DFT results

[r2SCAN] Mg2In3CrS8 [R-3m, no. 166]: total magnetic moment = 0.00 μB/formula unit